First-principles data

CdF$_6$Zr (Fm$\bar{3}$m), electron carriers / HSE06 + SOC / Seebeck coefficient at 900 K and a carrier concentration of 1e+18 cm⁻³ -591 μV/K / Seebeck coefficient at 900 K and a carrier concentration of 1e+19 cm⁻³ -394 μV/K / Seebeck coefficient at 900 K and a carrier concentration of 1e+20 cm⁻³ -207 μV/K / Seebeck coefficient at 900 K and a carrier concentration of 1e+21 cm⁻³ -76 μV/K
S$_3$Se$_2$Sr$_6$Te (C2/m), electron carriers / HSE06 + SOC / Seebeck coefficient at 900 K and a carrier concentration of 1e+18 cm⁻³ -630 μV/K / Seebeck coefficient at 900 K and a carrier concentration of 1e+19 cm⁻³ -432 μV/K / Seebeck coefficient at 900 K and a carrier concentration of 1e+20 cm⁻³ -239 μV/K / Seebeck coefficient at 900 K and a carrier concentration of 1e+21 cm⁻³ -79 μV/K
Rb2CdCl4 (I4/mmm), holes / HSE06 + SOC / Seebeck coefficient at 900 K and a carrier concentration of 1e+18 cm⁻³ 797 μV/K / Seebeck coefficient at 900 K and a carrier concentration of 1e+19 cm⁻³ 598 μV/K / Seebeck coefficient at 900 K and a carrier concentration of 1e+20 cm⁻³ 401 μV/K / Seebeck coefficient at 900 K and a carrier concentration of 1e+21 cm⁻³ 205 μV/K
CaMg2As2 (P-3m1), electrons / HSE06 + SOC / Seebeck coefficient at 900 K and a carrier concentration of 1e+18 cm⁻³ -679 μV/K / Seebeck coefficient at 900 K and a carrier concentration of 1e+19 cm⁻³ -481 μV/K / Seebeck coefficient at 900 K and a carrier concentration of 1e+20 cm⁻³ -284 μV/K / Seebeck coefficient at 900 K and a carrier concentration of 1e+21 cm⁻³ -105 μV/K
Ga$_2$GeMgN$_4$ (I$\bar{4}$2m), electron carriers / r²SCAN + SOC / Seebeck coefficient at 900 K and a carrier concentration of 1e+18 cm⁻³ -439 μV/K / Seebeck coefficient at 900 K and a carrier concentration of 1e+19 cm⁻³ -247 μV/K / Seebeck coefficient at 900 K and a carrier concentration of 1e+20 cm⁻³ -92 μV/K
SrGa2Se4 (Cccm), electrons / r²SCAN + SOC / Seebeck coefficient at 900 K and a carrier concentration of 1e+18 cm⁻³ -529 μV/K / Seebeck coefficient at 900 K and a carrier concentration of 1e+19 cm⁻³ -335 μV/K / Seebeck coefficient at 900 K and a carrier concentration of 1e+20 cm⁻³ -169 μV/K / Seebeck coefficient at 900 K and a carrier concentration of 1e+21 cm⁻³ -74 μV/K
MgSe$_3$Zn$_2$ (Cc), hole transport / r²SCAN + SOC / Seebeck coefficient at 900 K and a carrier concentration of 1e+18 cm⁻³ 699 μV/K / Seebeck coefficient at 900 K and a carrier concentration of 1e+19 cm⁻³ 501 μV/K / Seebeck coefficient at 900 K and a carrier concentration of 1e+20 cm⁻³ 307 μV/K / Seebeck coefficient at 900 K and a carrier concentration of 1e+21 cm⁻³ 138 μV/K
Al$_3$Cs$_2$F$_{12}$K (R$\bar{3}$m), hole transport / HSE06 + SOC (remark: The holes are so heavy that they may hop rather than move in bands, which the calculation assumes) / Seebeck coefficient at 900 K and a carrier concentration of 1e+18 cm⁻³ 926 μV/K / Seebeck coefficient at 900 K and a carrier concentration of 1e+19 cm⁻³ 727 μV/K / Seebeck coefficient at 900 K and a carrier concentration of 1e+20 cm⁻³ 529 μV/K / Seebeck coefficient at 900 K and a carrier concentration of 1e+21 cm⁻³ 330 μV/K
GePdS$_3$ (C2/m), hole transport / r²SCAN + SOC (remark: The undoped crystal's own electrons and holes change the coefficient by 10 μV/K or more up to 10¹⁸ per cm³ at 900 K, and the second set's often at heavier doping and lower temperature too. Those values hang on the gap, and on giving electrons and holes the same relaxation time. r2SCAN usually makes a gap too narrow) / Seebeck coefficient at 900 K and a carrier concentration of 1e+18 cm⁻³ 721 μV/K / Seebeck coefficient at 900 K and a carrier concentration of 1e+19 cm⁻³ 542 μV/K / Seebeck coefficient at 900 K and a carrier concentration of 1e+20 cm⁻³ 346 μV/K / Seebeck coefficient at 900 K and a carrier concentration of 1e+21 cm⁻³ 169 μV/K
Sr-hardystonite (O$_7$Si$_2$Sr$_2$Zn), electron carriers / r²SCAN + SOC / Seebeck coefficient at 900 K and a carrier concentration of 1e+18 cm⁻³ -535 μV/K / Seebeck coefficient at 900 K and a carrier concentration of 1e+19 cm⁻³ -338 μV/K / Seebeck coefficient at 900 K and a carrier concentration of 1e+20 cm⁻³ -157 μV/K
CuErPb (P6$_3$mc), electron carriers / HSE06 / Seebeck coefficient at 900 K and a carrier concentration of 1e+18 cm⁻³ -27 μV/K / Seebeck coefficient at 900 K and a carrier concentration of 1e+19 cm⁻³ -27 μV/K / Seebeck coefficient at 900 K and a carrier concentration of 1e+20 cm⁻³ -27 μV/K / Seebeck coefficient at 900 K and a carrier concentration of 1e+21 cm⁻³ -29 μV/K
CuGaSe$_4$Si (I$\bar{4}$), hole transport / r²SCAN + SOC / Seebeck coefficient at 900 K and a carrier concentration of 1e+18 cm⁻³ 818 μV/K / Seebeck coefficient at 900 K and a carrier concentration of 1e+19 cm⁻³ 620 μV/K / Seebeck coefficient at 900 K and a carrier concentration of 1e+20 cm⁻³ 422 μV/K / Seebeck coefficient at 900 K and a carrier concentration of 1e+21 cm⁻³ 225 μV/K
CaF$_8$O$_2$V$_2$ (C2/m), electron carriers / HSE06 + SOC (remark: The electrons are so heavy that they may hop rather than move in bands, which the calculation assumes) / Seebeck coefficient at 900 K and a carrier concentration of 1e+18 cm⁻³ -856 μV/K / Seebeck coefficient at 900 K and a carrier concentration of 1e+19 cm⁻³ -658 μV/K / Seebeck coefficient at 900 K and a carrier concentration of 1e+20 cm⁻³ -459 μV/K / Seebeck coefficient at 900 K and a carrier concentration of 1e+21 cm⁻³ -258 μV/K
AsSr (P$\bar{6}$2m), electron carriers / HSE06 + SOC / Seebeck coefficient at 900 K and a carrier concentration of 1e+18 cm⁻³ -323 μV/K / Seebeck coefficient at 900 K and a carrier concentration of 1e+19 cm⁻³ -360 μV/K / Seebeck coefficient at 900 K and a carrier concentration of 1e+20 cm⁻³ -197 μV/K / Seebeck coefficient at 900 K and a carrier concentration of 1e+21 cm⁻³ -88 μV/K
As$_2$BaPd (Cmcm), hole transport / r²SCAN + SOC (remark: The undoped crystal's own electrons and holes change the coefficient by 10 μV/K or more up to 10²¹ per cm³ at 300 K, up to 10²¹ at 600 K and up to 10²¹ at 900 K, and the second set's often at heavier doping and lower temperature too. Those values, of which some even have their sign reversed, hang on the overlap, and on giving electrons and holes the same relaxation time. r2SCAN can close a real gap) / Seebeck coefficient at 900 K and a carrier concentration of 1e+18 cm⁻³ -5 μV/K / Seebeck coefficient at 900 K and a carrier concentration of 1e+19 cm⁻³ -5 μV/K / Seebeck coefficient at 900 K and a carrier concentration of 1e+20 cm⁻³ -5 μV/K / Seebeck coefficient at 900 K and a carrier concentration of 1e+21 cm⁻³ -5 μV/K
Al5O6(BO3) (Cmc21), holes / r²SCAN + SOC (remark: The holes are so heavy that they may hop rather than move in bands, which the calculation assumes) / Seebeck coefficient at 900 K and a carrier concentration of 1e+18 cm⁻³ 824 μV/K / Seebeck coefficient at 900 K and a carrier concentration of 1e+19 cm⁻³ 626 μV/K / Seebeck coefficient at 900 K and a carrier concentration of 1e+20 cm⁻³ 427 μV/K / Seebeck coefficient at 900 K and a carrier concentration of 1e+21 cm⁻³ 227 μV/K
hexagonal GePd$_2$, hole transport / HSE06 + SOC / Seebeck coefficient at 900 K and a carrier concentration of 1e+18 cm⁻³ 8 μV/K / Seebeck coefficient at 900 K and a carrier concentration of 1e+19 cm⁻³ 8 μV/K / Seebeck coefficient at 900 K and a carrier concentration of 1e+20 cm⁻³ 8 μV/K / Seebeck coefficient at 900 K and a carrier concentration of 1e+21 cm⁻³ 9 μV/K
Ba$_2$CaS$_3$ (P$\bar{3}$m1), hole transport / HSE06 + SOC / Seebeck coefficient at 900 K and a carrier concentration of 1e+18 cm⁻³ 742 μV/K / Seebeck coefficient at 900 K and a carrier concentration of 1e+19 cm⁻³ 544 μV/K / Seebeck coefficient at 900 K and a carrier concentration of 1e+20 cm⁻³ 350 μV/K / Seebeck coefficient at 900 K and a carrier concentration of 1e+21 cm⁻³ 178 μV/K
O$_3$Te (Pnna), electron carriers / HSE06 + SOC / Seebeck coefficient at 900 K and a carrier concentration of 1e+18 cm⁻³ -534 μV/K / Seebeck coefficient at 900 K and a carrier concentration of 1e+19 cm⁻³ -337 μV/K / Seebeck coefficient at 900 K and a carrier concentration of 1e+20 cm⁻³ -156 μV/K
ZrGeF6 (P2/c), electrons / HSE06 + SOC / Seebeck coefficient at 900 K and a carrier concentration of 1e+18 cm⁻³ -807 μV/K / Seebeck coefficient at 900 K and a carrier concentration of 1e+19 cm⁻³ -609 μV/K / Seebeck coefficient at 900 K and a carrier concentration of 1e+20 cm⁻³ -410 μV/K / Seebeck coefficient at 900 K and a carrier concentration of 1e+21 cm⁻³ -212 μV/K
BBe$_2$FO$_3$ (R$\bar{3}$c), hole transport / r²SCAN + SOC / Seebeck coefficient at 900 K and a carrier concentration of 1e+18 cm⁻³ 830 μV/K / Seebeck coefficient at 900 K and a carrier concentration of 1e+19 cm⁻³ 631 μV/K / Seebeck coefficient at 900 K and a carrier concentration of 1e+20 cm⁻³ 434 μV/K / Seebeck coefficient at 900 K and a carrier concentration of 1e+21 cm⁻³ 244 μV/K